ZrTiS4 (P-3m1) (-1.5% biaxial strain in the (0001) plane) was studied in rev-vdW-DF2, where its elastic strain energy equals 4.923 meV per atom and its half-trace of the in-plane stress tensor (compression negative) equals -2.588 GPa. PbPo (Fm-3m) was studied in G0W0@r²SCAN, where its minimum vertical gap from one-shot GW before the excitonic correction equals 0.71 eV. Within DFT (r2SCAN), a neutral V vacancy in AgMgVO4 (Pnma) (V-rich) is found to have a formation energy without structural relaxation of 16.11 eV. A fluorine substitutional on sulfur (F_S) in WMoSe2S2 (P-6m2) was studied in r²SCAN+rVV10 with HSE06 band edges, where its charge-state transition level (0/+) referenced to the VBM equals 0.46 eV and its charge-state transition level (0/+) under the CBM equals 0.80 eV. Within r²SCAN+rVV10 with HSE06 band edges, zirconium(10-11) (P6_3/mmc) on top of germanium telluride (11-20) (R3m) (remark: this method failed a lab check: a barrier's change between two metals on one substrate) is found to have a ΦBn of 0.33 eV. Mg2Ag7InSb2 (Cmmm) was studied in DFT (r2SCAN), where its absorption cross section per particle volume (C_abs/V) for a small sphere immersed in water, 400 to 700 nm equals 16 μm²/μm³ and its absorption cross section per particle volume (C_abs/V) for a small sphere immersed in water, 700 to 1350 nm equals 4.9 μm²/μm³. Within DFT (PBEsol), Mg6S5Te (R3) is found to have a hole effective mass (harmonic mean over directions) of 0.847 mₑ. SrPt3Ge (Cmcm) was studied in DFT (r2SCAN), where its ΔHf equals -0.82 eV per atom.